DFT results

| crystal | space group | system | theory | remark | result |
|---|---|---|---|---|---|
| Li4Ba3Sb4 | Immm | - | r2SCAN+rVV10 | - | interband absorption onset energy 0.96 eV; solar absorptance at zero transmittance 67 %; visible light transmittance of a 10 nm film 48 %; width of the hyperbolic region 0.00 eV; mean ε2 over 800–2500 nm (interband only, no Drude term) 1.5 |
| zirconium digermanide | Cmcm | calculated at 300 K | DFT-r2SCAN | metallic, and in good metals electrons carry most of the heat; the lattice part leaves out scattering by electrons, so may be too high | electronic thermal conductivity LσT at 300 K (Wiedemann–Franz) 27 W/(m·K); κL along a 17 W/(m·K); lattice thermal conductivity κl in the b direction 6.7 W/(m·K); lattice thermal conductivity along the c axis 19 W/(m·K) |
| Rb4BiNp3Te8 | R-3m | - | r2SCAN+rVV10 | - | dNN(Bi–Te) 3.18 Å; dNN(Np–Te) 3.18 Å; dNN(Rb–Te) 3.63 Å |
| VAgAu4 | Pmmm | - | DFT-r2SCAN | - | vanadium 3d density of states at the Fermi energy per eV per vanadium atom 1.27; silver 4d density of states at the Fermi energy per eV per silver atom 0.057; gold 5d density of states at the Fermi energy per eV per gold atom 0.091 |
| Rb3(B12H12)Br | R-3m | CB electrons | r2SCAN + spin-orbit coupling | - | S (900 K, doping 1e+18 cm⁻³) -531 μV/K; S (900 K, doping 1e+19 cm⁻³) -335 μV/K; S (900 K, doping 1e+20 cm⁻³) -156 μV/K |
| Ac3PdO6 | P-1 | - | r2SCAN shifted to the HSE06 gap | - | refractive index in the long-wavelength limit 2.52; ion-clamped dielectric constant 6.37; refractive index n (λ = 589 nm) 2.38; long-wavelength refractive-index anisotropy 0.751; birefringence Δn at 589 nm 1.134; photon energy hν at the 1 per micron onset of direct absorption 1.39 eV |
| La2PdGe3 | Fmmm | - | DFT-r2SCAN | - | lanthanum 5d density of states at the Fermi energy per eV per lanthanum atom 0.99; lanthanum 4f density of states at the Fermi energy per eV per lanthanum atom 0.087; palladium 4d density of states at the Fermi energy per eV per palladium atom 0.24; germanium 4s density of states at the Fermi energy per eV per germanium atom 0.013; germanium 4p density of states at the Fermi energy per eV per germanium atom 0.27 |
| SrHfO3 (001) (orthorhombic perovskite structure)–Rh (111) interface | - | - | r2SCAN+rVV10 | this method failed a lab check: a work of adhesion's change between two substrates | separation work 1.58 J/m²; W_adh (upper limit 2 × metal surface energy) 1.58 J/m²; contact angle θ 114 ° |
| VNbWC3 | I4mm | +1.5% uniaxial strain along [100], other dimensions held | PET-MAD-S 1.6 (machine-learned potential) | - | strain energy per atom 3.213 meV/atom; axial stress under uniaxial loading (tensile positive) 6.585 GPa |
| ZrAgSi | P-6m2 | - | DFT-r2SCAN | - | average Zr Bader charge 1.46 e; average Ag Bader charge -0.85 e; average Si Bader charge -0.61 e |
| HfPtS4 | C2/m | ultrathin sheet, 2 monolayers | PET-MAD-S 1.6+D3(BJ) (machine-learned potential) | - | cleavage energy Ecl 0.4 J/m² |
| Na2Cu(SO4)2·6H2O | P21/c | - | r2SCAN+U | - | ΔEf -1.4 eV per atom |
| Ti6WZn5 | Cmmm | - | DFT-r2SCAN | - | atomic volume 15 Å³ per atom |
| Al4InNAs4 | Imm2 | - | DFT-PBEsol | - | G_VRH 41.06 GPa; Hill-averaged Young's modulus 105.0 GPa; maximum phonon frequency at Γ (simulation cell) 701.8 cm^-1; energy relative to the composition-weighted average of In5NAs4 and Al5NAs4 in their Imm2 forms -15.13 meV/atom; Poisson's ratio (Voigt–Reuss–Hill average) 0.279; polycrystalline P-wave velocity 5.591 km s⁻¹ |
| TlTa3O9 | P21/m | - | DFT-r2SCAN | - | shear modulus μ 61 GPa; Young modulus 148 GPa |
| Fe4Ge3Si | R3 | - | DFT-r2SCAN | - | total magnetic moment per atom 0.0 μB per atom |
| TaNbO5 | Pm | - | DFT (LDA) | - | atomic volume 14 Å³ per atom |
| Cu2CdSiS4 | I-42m | - | r2SCAN+rVV10 | - | total magnetic moment per atom 0.0 μB per atom |
| KCuF6 | R-3m | - | DFT-r2SCAN | - | energy above the convex hull 45 meV/atom; cohesive energy per atom 2.88 eV per atom; ρ_calc 3.19 g/cm³ |
| amorphous In–Zn–O (28.7 at.% In, 14.1 at.% Zn and 57.2 at.% O) | - | - | DFT-r2SCAN | a learned potential made the glass | εs 15.196 |
| SrMg3(P2O7)2 | P21/c | - | DFT-r2SCAN | - | maximum phonon wavenumber 1249 cm^-1; maximum longitudinal phonon frequency at the Gamma point 1249 cm^-1; ⟨ωph⟩ 505 cm^-1; Debye temperature from the mean phonon frequency 968 K; largest phonon band gap 171 cm^-1; zero-point energy (ZPE) 93.8 meV/atom |
| ThRu2SiC | Cmcm | - | DFT-r2SCAN | - | ΔEf -0.7 eV per atom |
| zirconium triselenide | P21/m | - | HSE06 + spin-orbit coupling | - | intrinsic carrier conc. (T = 600 K) 1.1e+16 cm⁻³; intrinsic carrier conc. (T = 900 K) 4.5e+17 cm⁻³ |
| Al3PAsSb | P3m1 | +0.8% isotropic strain within the (11-20) plane | DFT-r2SCAN | - | strain energy per atom 1.456 meV/atom; mean in-plane stress (negative in compression) 1.205 GPa |
| C14H10F6N6 | C2/c | - | DFT-HSE06 | - | computed band-gap energy 4.2 eV |
| Hf2Ta3WC6 | P-3m1 | - | DFT-PBEsol | - | density of states within about 0.4 eV of the Fermi energy 0.303 states/eV per atom; G_VRH 220.5 GPa; Hill-averaged Young's modulus 537.4 GPa; elastic modulus C11 591.9 GPa; elastic modulus C12 160.7 GPa; elastic modulus C13 199.2 GPa |
| MnIn4SnS8 | R3m | - | DFT-r2SCAN | - | dNN(In–S) 2.53 Å; dNN(Mn–S) 2.55 Å; dNN(Sn–S) 2.58 Å |
| Ba2IrZn | Amm2 | - | DFT-r2SCAN | - | Vzz(Zn) -8.68 ×10²¹ V/m²; EFG asymmetry parameter η at the Zn site 0.36; Zn quadrupolar coupling constant CQ (absolute value) 25.6 MHz; maximum zinc nuclear quadrupole resonance (NQR) frequency 7.50 MHz |
| Ca3AgGa3Ge2 | P-62m | - | DFT-r2SCAN | - | occupation n_4d per Ag atom 9.7; centre of gravity of the occupied Ag 4d states with respect to the Fermi energy -5.40 eV; occupation n_4s per Ga atom 1.3; centre of gravity of the occupied Ga 4s states with respect to the Fermi energy -6.21 eV; occupation n_4p per Ga atom 2.5; centre of gravity of the occupied Ga 4p states with respect to the Fermi energy -2.97 eV |
| CoNi2Ga4 | I4/mmm | - | DFT-r2SCAN | - | density of states at the Fermi energy 0.40 per eV per atom |
| Ga4As3P | P-43m | electrons | r2SCAN + spin-orbit coupling | - | maximum PF/τ at 300 K with a Seebeck coefficient of at least 100 μV/K in magnitude 11 ×10¹⁰ W/(m K² s); maximum PF/τ at 600 K with a Seebeck coefficient of at least 100 μV/K in magnitude 56 ×10¹⁰ W/(m K² s) |
| KSb | P21/c | tellurium on the antimony site, Wyckoff 4e, x = 0.32, y = 0.6, z = 0.29 | r2SCAN+rVV10 with HSE06 band edges | - | emission FWHM at 300 K for electron capture in charge state +1 0.31 eV |